compound; space group; functional; result
hexagonal DyCd2; P6/mmm, hexagonal; r²SCAN; "average Bader volume of Dy 19.5 Å³; average Bader volume of Cd 26.3 Å³"
Ra2ThO4; Pbam; r²SCAN; "average Bader volume of Ra 28.1 Å³; average Bader volume of Th 19.2 Å³; average Bader volume of O 17.0 Å³"
Ti5Zn2Ga; I4/mmm; r²SCAN; "average Bader volume of Ti 13.4 Å³; average Bader volume of Zn 18.7 Å³; average Bader volume of Ga 22.5 Å³"
monoclinic Ca2ZnGa3; Cm, monoclinic; r²SCAN; "average Bader volume of Ca 14.4 Å³; average Bader volume of Zn 21.5 Å³; average Bader volume of Ga 24.8 Å³"
monoclinic Cu11Al9; C2/m, monoclinic; r²SCAN; "average Bader volume of Cu 17.3 Å³; average Bader volume of Al 8.9 Å³"
hexagonal Cu6AgGa; P-6m2, hexagonal; r²SCAN; "average Bader volume of Cu 11.9 Å³; average Bader volume of Ag 15.4 Å³; average Bader volume of Ga 13.4 Å³"
rhombohedral KPaN2; R-3m, rhombohedral; r²SCAN; "average Bader volume of K 20.1 Å³; average Bader volume of Pa 17.6 Å³; average Bader volume of N 16.9 Å³"
monoclinic AgHf(BO3)2; C2/c, monoclinic; r²SCAN; "average Bader volume of Ag 16.1 Å³; average Bader volume of Hf 9.7 Å³; average Bader volume of B 1.6 Å³; average Bader volume of O 13.4 Å³"
LiAtO3; P63; r²SCAN; "average Bader volume of Li 2.9 Å³; average Bader volume of At 16.1 Å³; average Bader volume of O 14.7 Å³"
orthorhombic Mg2Zn5; Ibam, orthorhombic; r²SCAN; "average Bader volume of Mg 6.6 Å³; average Bader volume of Zn 20.0 Å³"
tetragonal La5Mg4Ag; P4/mmm, tetragonal; r²SCAN; "average Bader volume of La 31.3 Å³; average Bader volume of Mg 29.3 Å³; average Bader volume of Ag 33.1 Å³"
orthorhombic Nb6Pd5Au; Immm, orthorhombic; r²SCAN; "average Bader volume of Nb 14.5 Å³; average Bader volume of Pd 17.7 Å³; average Bader volume of Au 20.0 Å³"
hexagonal Pt3Tl2; P63/mmc, hexagonal; r²SCAN; "average Bader volume of Pt 18.7 Å³; average Bader volume of Tl 21.1 Å³"
monoclinic CaGa2MoO6; C2/c, monoclinic; r2SCAN+U; "average Bader volume of Ca 11.3 Å³; average Bader volume of Ga 8.9 Å³; average Bader volume of Mo 10.8 Å³; average Bader volume of O 13.9 Å³"
AcZrSbO6; P-31c; r²SCAN; "average Bader volume of Ac 23.0 Å³; average Bader volume of Zr 10.2 Å³; average Bader volume of Sb 8.9 Å³; average Bader volume of O 15.8 Å³"
cubic SrMnAl3; Pm-3m, cubic; r²SCAN; "average Bader volume of Sr 19.5 Å³; average Bader volume of Mn 33.9 Å³; average Bader volume of Al 17.4 Å³"
trigonal KMgPuCl6; P-31c, trigonal; r2SCAN+U; "average Bader volume of K 22.5 Å³; average Bader volume of Mg 5.6 Å³; average Bader volume of Pu 20.7 Å³; average Bader volume of Cl 35.6 Å³"
tetragonal ScMgAg2; P4/mmm, tetragonal; r²SCAN; "average Bader volume of Sc 11.8 Å³; average Bader volume of Mg 6.7 Å³; average Bader volume of Ag 28.9 Å³"
rhombohedral BiCuIn4Se8; R3m, rhombohedral; r2SCAN+rVV10; "average Bader volume of Bi 22.5 Å³; average Bader volume of Cu 16.7 Å³; average Bader volume of In 18.1 Å³; average Bader volume of Se 31.6 Å³"
monoclinic CsAgSrBr4; P21/m, monoclinic; r2SCAN+rVV10; "average Bader volume of Cs 39.3 Å³; average Bader volume of Ag 22.3 Å³; average Bader volume of Sr 20.0 Å³; average Bader volume of Br 39.3 Å³"
Ti7Nb3Ga3Sb3; P-62m; r²SCAN; "average Bader volume of Ti 12.2 Å³; average Bader volume of Nb 19.0 Å³; average Bader volume of Ga 20.1 Å³; average Bader volume of Sb 26.4 Å³"
hexagonal La3AlCrS7; P63, hexagonal; r²SCAN; "average Bader volume of La 20.9 Å³; average Bader volume of Al 4.9 Å³; average Bader volume of Cr 10.7 Å³; average Bader volume of S 28.0 Å³"
orthorhombic Zr2TeSe2; Immm, orthorhombic; r2SCAN+rVV10; "average Bader volume of Zr 14.6 Å³; average Bader volume of Te 36.5 Å³; average Bader volume of Se 29.2 Å³"
cubic NbFeCoIn; F-43m, cubic; r²SCAN; "average Bader volume of Nb 14.8 Å³; average Bader volume of Fe 13.9 Å³; average Bader volume of Co 14.0 Å³; average Bader volume of In 16.6 Å³"
rhombohedral CdZnTeSe; R3m, rhombohedral; r2SCAN+rVV10; "average Bader volume of Cd 22.6 Å³; average Bader volume of Zn 16.6 Å³; average Bader volume of Te 39.1 Å³; average Bader volume of Se 34.7 Å³"
monoclinic C14H18Br2N2O2; P21/c, monoclinic; r2SCAN+rVV10; "average Bader volume of C 9.3 Å³; average Bader volume of H 6.1 Å³; average Bader volume of O 17.2 Å³; average Bader volume of N 14.0 Å³; average Bader volume of Br 36.2 Å³"
orthorhombic FeI2F2; Cmmm, orthorhombic; r2SCAN+U+rVV10; "average Bader volume of Fe 10.4 Å³; average Bader volume of I 35.2 Å³; average Bader volume of F 14.9 Å³"
orthorhombic MnGeO4; Cmmm, orthorhombic; r2SCAN+U; "average Bader volume of Mn 6.6 Å³; average Bader volume of Ge 6.0 Å³; average Bader volume of O 10.8 Å³"
Ba2CdZnO2Se2; P3m1; r²SCAN; "average Bader volume of Ba 26.7 Å³; average Bader volume of Cd 21.0 Å³; average Bader volume of Zn 14.9 Å³; average Bader volume of O 18.1 Å³; average Bader volume of Se 34.3 Å³"
monoclinic Y5Mg; C2/m, monoclinic; r²SCAN; "average Bader volume of Y 30.7 Å³; average Bader volume of Mg 35.5 Å³"
rhombohedral Ca2Pd6As; R-3m, rhombohedral; r²SCAN; "average Bader volume of Ca 12.9 Å³; average Bader volume of Pd 20.0 Å³; average Bader volume of As 16.2 Å³"
orthorhombic Pr2Sc3Si4; Pnma, orthorhombic; r²SCAN; "average Bader volume of Pr 21.9 Å³; average Bader volume of Sc 12.2 Å³; average Bader volume of Si 28.7 Å³"